Computed values

GaKGeSe4 (space group I-4); HSE06; Voigt–Reuss–Hill shear modulus: 11.25 GPa; Hill-averaged Young's modulus: 28.38 GPa; elastic stiffness constant C11: 41.67 GPa; elastic stiffness constant C12: 10.41 GPa; elastic stiffness constant C13: 13.41 GPa; elastic stiffness constant C33: 24.80 GPa
Mo5Hf (space group P4/mmm); PET-OMat-S (machine-learned potential); Voigt–Reuss–Hill shear modulus: 88.41 GPa; Hill-averaged Young's modulus: 233.3 GPa; elastic stiffness constant C11: 375.1 GPa; elastic stiffness constant C12: 144.6 GPa; elastic stiffness constant C13: 137.9 GPa; elastic stiffness constant C33: 346.9 GPa
Sn2CdMgCs4 (space group C2/m); SOGGA; Voigt–Reuss–Hill shear modulus: 5.61 GPa; Hill-averaged Young's modulus: 14.58 GPa; isotropic Poisson ratio (VRH): 0.300; polycrystalline longitudinal sound velocity: 2.143 km/s; aggregate shear-wave velocity VS: 1.145 km/s
Pd8PtBa3 (space group R-3m), on the lattice of Ca3PtPd8; PET-OMAD-S (machine-learned potential); Voigt–Reuss–Hill shear modulus: 52.14 GPa; Hill-averaged Young's modulus: 141.4 GPa; elastic stiffness constant C11: 232.3 GPa; elastic stiffness constant C12: 137.2 GPa; elastic stiffness constant C13: 118.7 GPa; elastic stiffness constant C33: 260.3 GPa
RuMgGe2O6 (space group C2/m); MACE-MPA-0 (machine-learned potential); Voigt–Reuss–Hill shear modulus: 32.95 GPa; Hill-averaged Young's modulus: 88.10 GPa; isotropic Poisson ratio (VRH): 0.337; polycrystalline longitudinal sound velocity: 4.976 km/s; aggregate shear-wave velocity VS: 2.468 km/s; Debye temperature from elastic constants: 368.0 K
InScY2N4 (space group Pmmm); PET-MAD-S 1.6 (machine-learned potential); Voigt–Reuss–Hill shear modulus: 117.2 GPa; Hill-averaged Young's modulus: 286.2 GPa; isotropic Poisson ratio (VRH): 0.221; polycrystalline longitudinal sound velocity: 7.334 km/s; aggregate shear-wave velocity VS: 4.388 km/s; Debye temperature from elastic constants: 608.3 K
Ti2SiSb3 (space group P-4m2); SevenNet-l3i5 (machine-learned potential); Voigt–Reuss–Hill shear modulus: 40.36 GPa; Hill-averaged Young's modulus: 105.3 GPa; elastic stiffness constant C11: 127.4 GPa; elastic stiffness constant C12: 91.01 GPa; elastic stiffness constant C13: 51.24 GPa; elastic stiffness constant C33: 167.1 GPa
KSr2Ca3 (space group P4/mmm); PET-MAD-S 1.6 (machine-learned potential); Voigt–Reuss–Hill shear modulus: 6.99 GPa; Hill-averaged Young's modulus: 17.21 GPa; elastic stiffness constant C11: 24.61 GPa; elastic stiffness constant C12: -1.57 GPa; elastic stiffness constant C13: 8.09 GPa; elastic stiffness constant C33: 18.21 GPa
RhIrTa6 (space group Pm-3); MACE-MPA-0 (machine-learned potential); Voigt–Reuss–Hill shear modulus: 91.61 GPa; Hill-averaged Young's modulus: 249.6 GPa; elastic stiffness constant C11: 460.0 GPa; elastic stiffness constant C12: 223.4 GPa; elastic stiffness constant C44: 77.13 GPa; isotropic Poisson ratio (VRH): 0.362
Ru6HfTa (space group P4/mmm); PET-OMAD-S (machine-learned potential); Voigt–Reuss–Hill shear modulus: 95.52 GPa; Hill-averaged Young's modulus: 255.5 GPa; elastic stiffness constant C11: 343.6 GPa; elastic stiffness constant C12: 225.0 GPa; elastic stiffness constant C13: 218.7 GPa; elastic stiffness constant C33: 346.8 GPa
Ga2Y2ScN5 (space group R3m); PBEsol; Voigt–Reuss–Hill shear modulus: 23.21 GPa; Hill-averaged Young's modulus: 65.88 GPa; elastic stiffness constant C11: 206.1 GPa; elastic stiffness constant C12: 96.08 GPa; elastic stiffness constant C13: 87.86 GPa
ZnAgNi2 (space group P4/mmm); MACE-MPA-0 (machine-learned potential) (remark: doubtful: it relaxed to a cell whose proportions differ from the given one's by over 8%); Voigt–Reuss–Hill shear modulus: 47.78 GPa; Hill-averaged Young's modulus: 127.6 GPa; elastic stiffness constant C11: 193.8 GPa; elastic stiffness constant C12: 72.58 GPa; elastic stiffness constant C13: 120.4 GPa; elastic stiffness constant C33: 148.8 GPa
Sc6As2PSb3 (space group C2/m); MACE-MPA-0 (machine-learned potential); Voigt–Reuss–Hill shear modulus: 44.00 GPa; Hill-averaged Young's modulus: 110.2 GPa; isotropic Poisson ratio (VRH): 0.253; polycrystalline longitudinal sound velocity: 5.161 km/s; aggregate shear-wave velocity VS: 2.969 km/s; Debye temperature from elastic constants: 347.1 K
WIr3ZrHf (space group R3m); MACE-MPA-0 (machine-learned potential); Voigt–Reuss–Hill shear modulus: 100.7 GPa; Hill-averaged Young's modulus: 266.9 GPa; highest Gamma-point phonon wavenumber of the calculated cell: 227.7 cm^-1; isotropic Poisson ratio (VRH): 0.326; polycrystalline longitudinal sound velocity: 4.852 km/s; aggregate shear-wave velocity VS: 2.466 km/s
Ag2Na4BrCl5 (space group Cmmm); PET-OMat-S+D3(BJ) (machine-learned potential); Voigt–Reuss–Hill shear modulus: 14.07 GPa; Hill-averaged Young's modulus: 36.93 GPa; highest Gamma-point phonon wavenumber of the calculated cell: 197.4 cm^-1; excess enthalpy over a mechanical mixture of I4/mmm Na2AgCl3 and I4/mmm Na2AgBr3: -5.464 meV/atom; isotropic Poisson ratio (VRH): 0.313; polycrystalline longitudinal sound velocity: 3.807 km/s
Pb2CaTe3 (space group C2/c); PET-MAD-S 1.6 (machine-learned potential); Voigt–Reuss–Hill shear modulus: 21.28 GPa; Hill-averaged Young's modulus: 54.08 GPa; highest Gamma-point phonon wavenumber of the calculated cell: 161.1 cm^-1; total energy with respect to the Immm-ordered phase: -0.288 meV/atom; isotropic Poisson ratio (VRH): 0.271; polycrystalline longitudinal sound velocity: 3.161 km/s